Simulation summary

compound	symmetry	theory	result
IrNiScSn	F-43m, no. 216	DFT-r2SCAN	density of states at the Fermi energy including spin-orbit interaction 0.41 per eV per atom
Ir4SrY	F-43m, no. 216	DFT-r2SCAN	density of states at the Fermi energy including spin-orbit interaction 0.93 per eV per atom
AlAu2SrZn	I-4m2, no. 119	DFT-r2SCAN	density of states at the Fermi energy including spin-orbit interaction 0.48 per eV per atom
Ag2AsBaBi	P4/nmm, no. 129	r2SCAN+rVV10	density of states at the Fermi energy including spin-orbit interaction 0.27 per eV per atom
IrLa2Sn8	P4/mmm, no. 123	DFT-r2SCAN	density of states at the Fermi energy including spin-orbit interaction 0.31 per eV per atom
As2C2HfTi3	P3m1, no. 156	DFT-r2SCAN	density of states at the Fermi energy including spin-orbit interaction 0.67 per eV per atom
YSc2Sb3	I4/mmm	r2SCAN+rVV10	density of states at the Fermi energy including spin-orbit interaction 0.13 per eV per atom
Cu2PtSc5	I4/mcm, no. 140	DFT-r2SCAN	density of states at the Fermi energy including spin-orbit interaction 1.01 per eV per atom; SOC-corrected cohesive energy 4.62 eV per atom
MgN4Sc2Ta	P2/m, no. 10	DFT-r2SCAN	density of states at the Fermi energy including spin-orbit interaction 0.15 per eV per atom; SOC-corrected cohesive energy 6.31 eV per atom
LiAcNp2N4	Cmcm	DFT-r2SCAN	density of states at the Fermi energy including spin-orbit interaction 0.13 per eV per atom
Hf2Mg2Sc3	Cmmm, no. 65	DFT-r2SCAN	density of states at the Fermi energy including spin-orbit interaction 0.66 per eV per atom; SOC-corrected cohesive energy 3.88 eV per atom
CoPb3Zr5	P63/mcm, no. 193	DFT-r2SCAN	density of states at the Fermi energy including spin-orbit interaction 0.86 per eV per atom
Ba2Ga3Ni4Sn	P-4m2, no. 115	DFT-r2SCAN	density of states at the Fermi energy including spin-orbit interaction 0.61 per eV per atom
Bi3Te4	R-3m	r2SCAN+rVV10	density of states at the Fermi energy including spin-orbit interaction 0.46 per eV per atom
Ni15PdSb4	P4/mmm	DFT-r2SCAN	density of states at the Fermi energy including spin-orbit interaction 0.71 per eV per atom
Hf2InZn2	Cmmm, no. 65	DFT-r2SCAN	density of states at the Fermi energy including spin-orbit interaction 0.38 per eV per atom
FrYbTe2	R-3m	r2SCAN+rVV10	density of states at the Fermi energy including spin-orbit interaction 1.17 per eV per atom
CrIrMn2	P4/mmm, no. 123	DFT-r2SCAN	density of states at the Fermi energy including spin-orbit interaction 0.33 per eV per atom; SOC-corrected cohesive energy 4.42 eV per atom
Co2Hf3Pd	P4/mmm, no. 123	DFT-r2SCAN	density of states at the Fermi energy including spin-orbit interaction 0.56 per eV per atom
Rh7W	Fm-3m, no. 225	DFT-r2SCAN	density of states at the Fermi energy including spin-orbit interaction 0.87 per eV per atom; SOC-corrected cohesive energy 5.65 eV per atom
AcCoGeH	P4/nmm, no. 129	DFT-r2SCAN	density of states at the Fermi energy including spin-orbit interaction 0.40 per eV per atom
Au6CaIn	Amm2, no. 38	DFT-r2SCAN	density of states at the Fermi energy including spin-orbit interaction 0.34 per eV per atom
NpPdTe3Tl	P21/m, no. 11	r2SCAN+rVV10	density of states at the Fermi energy including spin-orbit interaction 0.47 per eV per atom
Bi3O7Sc	C2221, no. 20	DFT-r2SCAN	density of states at the Fermi energy including spin-orbit interaction 0.06 per eV per atom
Hf3Mn2Si4	C2/m	DFT-r2SCAN	density of states at the Fermi energy including spin-orbit interaction 0.49 per eV per atom; SOC-corrected cohesive energy 5.39 eV per atom
Lu5OSn3	P63/mcm, no. 193	DFT-r2SCAN	density of states at the Fermi energy including spin-orbit interaction 0.31 per eV per atom
Ba2Ga2Sn3	C2/m, no. 12	DFT-r2SCAN	density of states at the Fermi energy including spin-orbit interaction 0.34 per eV per atom
AgBa2Bi4Pt3	P-4m2, no. 115	r2SCAN+rVV10	density of states at the Fermi energy including spin-orbit interaction 0.43 per eV per atom
AuCuSi	F-43m, no. 216	DFT-r2SCAN	density of states at the Fermi energy including spin-orbit interaction 0.35 per eV per atom
CuNiPt	P4/nmm, no. 129	DFT-r2SCAN	density of states at the Fermi energy including spin-orbit interaction 0.59 per eV per atom; SOC-corrected cohesive energy 4.62 eV per atom
Ga13Pt2	P-1, no. 2	DFT-r2SCAN	density of states at the Fermi energy including spin-orbit interaction 0.30 per eV per atom
MnPt2Zn2	Cmmm	DFT-r2SCAN	density of states at the Fermi energy including spin-orbit interaction 0.31 per eV per atom; SOC-corrected cohesive energy 3.80 eV per atom